## Ta2NbAu in P4/mmm
r2SCAN results
unit cell volume (Z = 1): 70.99 Å³

## Sc2InN3 in C2/m
PET-MAD-S 1.6 (machine-learned potential) results
cell volume V: 281.3 Å³
number of atoms in the cell: 24

## O4WZn2 in C2/c, No. 15
MACE-MPA-0 (machine-learned potential) results
volume of the conventional unit cell (28 atoms): 402.2 Å³
volume per atom: 14.36 Å³

## Heusler Ni2SnV
LDA results
conventional cell volume: 205.3 Å³
number of formula units Z: 4

## AgAl6La in P4/mmm, No. 123
r2SCAN-L results
unit cell volume (Z = 1): 161.5 Å³
volume per atom: 20.19 Å³

## TiW4 in R-3m
PBEsol results
cell volume (hexagonal axes): 231.5 Å³
number of atoms in the cell: 15
volume per atom: 15.44 Å³

## KSTl in P21/m, No. 11
PBEsol results
cell volume V: 183.6 Å³
number of formula units Z: 2

## CuInSSe in I212121, No. 24
r2SCAN+D4 results
volume of the conventional unit cell: 361.0 Å³
number of atoms in the cell: 16

## B3CoTi in Cmcm, No. 63
r2SCAN results
unit cell volume: 163.2 Å³
number of atoms in the cell: 20

## Co2NiPt in Pmmm, No. 47
vdW-DF-cx results
cell volume V (4 atoms): 47.39 Å³

## Ge2SiTa3V3 in P-62m, No. 189
mBEEF results
conventional cell volume: 133.7 Å³
number of formula units Z: 1

## Cd5HgSe6 in P31m
HSE06 results
cell volume V: 349.6 Å³
number of atoms in the cell: 12
volume per atom: 29.13 Å³

## LaBiAl2O6 in I-42m
MACE-MPA-0 (machine-learned potential) results
volume of the unit cell: 223.7 Å³
number of atoms in the cell: 20

## Mg3Zr in Pm-3m, No. 221
r2SCAN results
unit cell volume: 88.48 Å³
number of atoms in the cell: 4
volume per atom: 22.12 Å³

## AlCa in P63/mmc, No. 194
HSE06 results
cell volume V: 257.9 Å³
number of atoms in the cell: 8

## LiAlH4 in I41/a
PET-MAD-S 1.6 (machine-learned potential) results
unit cell volume: 213.7 Å³
number of formula units Z: 4

## CrNi15Sb4 in P21/m, No. 11
r2SCAN results
conventional cell volume (Z = 2): 490.0 Å³

## ISSm in P21/c, No. 14
PBE results
unit cell volume (12 atoms): 364.0 Å³

## AlGa2InN3P in Cm, No. 8
MACE-MPA-0 (machine-learned potential) results
volume of the conventional unit cell: 230.5 Å³
number of formula units Z: 2

## Au2CuLa3Pt6 in C2/m, No. 12
r2SCAN results
unit cell volume (Z = 2): 461.0 Å³
volume per atom: 19.21 Å³

## Cl4CsH2Rb in I422, No. 97
PET-OMat-S (machine-learned potential) results
unit-cell volume: 479.6 Å³
number of formula units Z: 2

## CdIn2S4 in Fd-3m
revTPSS results
unit-cell volume (56 atoms): 1307 Å³
volume per atom: 23.34 Å³

## NaPt2Al in I4/mmm
r2SCAN results
unit-cell volume: 119.6 Å³
number of formula units Z: 2
volume per atom: 14.95 Å³

## EuNb2O7Sr in Cmc21, No. 36
PBE+U results
conventional cell volume (Z = 4): 636.7 Å³
volume per atom: 14.47 Å³